| crystal | space group | system | theory | result |
|---|---|---|---|---|
| MnRhCuSn | F-43m | - | r2SCAN | formation energy -0.27 eV/atom |
| Mg3Hg3Se4Te2 | P3m1 | at 3 GPa | HSE06 | V/N 28.3 Å3/atom |
| monoclinic Ga₇BN₈ | Cm, #8 | (001) slab | r2SCAN | surface energy γ 1.56 J/m² |
| monoclinic Si₂SeS₃ | Cm, #8 | conduction-band electrons | HSE06 + spin-orbit coupling | 900 K Seebeck coefficient when doped to 1e+18 carriers per cubic centimeter -668 μV/K; 900 K Seebeck coefficient when doped to 1e+19 carriers per cubic centimeter -470 μV/K; 900 K Seebeck coefficient when doped to 1e+20 carriers per cubic centimeter -275 μV/K; 900 K Seebeck coefficient when doped to 1e+21 carriers per cubic centimeter -107 μV/K |
| hexagonal Hf₄Al₃ | P6/mmm, #191 | - | r2SCAN | Hf-5d N(E_F) per eV per Hf atom 0.44; Al-3p N(E_F) per eV per Al atom 0.096 |
| Rb2ThSnTe4 | P2/m | - | r²SCAN+rVV10 | principal EFG component V_zz at the Th site -13.7 ×10²¹ V/m²; asymmetry parameter η of the Th EFG tensor 0.63; Th quadrupolar coupling magnitude 1032 MHz; highest NQR transition frequency for Th 290 MHz; principal EFG component V_zz at the Sn site 3.48 ×10²¹ V/m²; asymmetry parameter η of the Sn EFG tensor 0.01 |
| cubic Co₃Ga | Fm3̄m, #225 | (111) slab, half a plane of Ga termination above Co | r2SCAN | out-of-plane displacement of outer gallium atoms (positive away from the slab centre) -0.11 Å |
| orthorhombic WPt₅ | Cmmm, #65 | (010) slab, 11.7 Å slab | r2SCAN | E_vac − E_F 5.09 eV |